Simulation summary

cubic Sc2O3 (space group Ia-3), Zr on Sc's site, site 8a at 0 0 0, in the growth that favours it most by r2SCAN with HSE06 band edges => formation energy with Fermi level at valence band top (charge +1) -4.22 eV, formation energy with Fermi level at valence band top (charge 0) 0.69 eV, formation energy with Fermi level at valence band top (charge -1) 5.81 eV
VCoNiSi₃ (space group R3m) by r2SCAN+rVV10 => energy of formation -0.43 eV per atom
Ba₂Sr₂BeO₅ (space group P1̄) by r2SCAN+rVV10 => density 5.54 g/cm³, energy above competing phases 49 meV/atom, cohesive energy 5.58 eV/atom
Cs3LaNp2Te6 (space group C2/m) by r2SCAN+rVV10 => electron mass (along b) 0.47 m_e, electron mass (along a) 0.56 m_e, electron mass (normal to the ab plane) 0.67 m_e
ScGa₂N₃ (space group Imm2) by SCAN => calculated band gap 2.88 eV
TaP (space group I4₁md), holes in the valence band by r2SCAN + spin-orbit coupling (remark: The undoped crystal's own electrons and holes change the coefficient by 10 μV/K or more up to 10²⁰ per cm³ at 300 K, up to 10²⁰ at 600 K and up to 10²¹ at 900 K, and the second set's often at heavier doping and lower temperature too. Those values, of which some even have their sign reversed, hang on the overlap, and on giving electrons and holes the same relaxation time. r2SCAN can close a real gap. HSE06 gives these bands no gap) => highest power factor over relaxation time (300 K) 8.4 ×10¹⁰ W/(m K² s), highest power factor over relaxation time (600 K) 25 ×10¹⁰ W/(m K² s), highest power factor over relaxation time (900 K) 39 ×10¹⁰ W/(m K² s)
ordered Ba₀.₅Sr₀.₂₅Ca₀.₂₅ (space group Cmmm) by DFT (r2SCAN) => energy of formation 0.01 eV per atom
Co₂Pd₅Pt (space group I4/mmm) by DFT (PBEsol) => Poisson's ratio (Hill average) 0.325, longitudinal speed of sound in a polycrystal 5.076 km/s, transverse speed of sound in a polycrystal 2.586 km/s, elastic Debye temperature 359.9 K